monoclinic Mo2NaO4 (space group P21/m) by r2SCAN+rVV10 -> energy above competing phases -19 meV/atom
Bi(IO3)2Cl (space group C2) by vdW-DF3-opt2 -> energy above competing phases 20 meV/atom
NH4CoCl3 (space group P63) by r2SCAN+rVV10 -> energy above competing phases 1 meV/atom, cohesive energy 3.39 eV/atom
tetragonal Pt2Ta (space group I4/mmm) by r2SCAN -> energy above competing phases -61 meV/atom, states at Fermi level 0.38 per eV per atom